First-principles data

Calculations on Co1 Pt5 in No. 38 with r²SCAN yield a sizes of spin moments (with spin-orbit coupling, Co) of 2.29 μB.
With r²SCAN, we obtain for Fe1 Ga5 U1 in No. 123 a sizes of spin moments (with spin-orbit coupling, U) of 2.07 μB and a sizes of spin moments (with spin-orbit coupling, Fe) of 2.26 μB.
With r2SCAN+U+rVV10, we obtain for F6 Mn1 Sn2 in No. 15 a sizes of spin moments (with spin-orbit coupling, Mn) of 4.18 μB and a net spin moment (with spin-orbit coupling) of 5.00 μB per formula unit.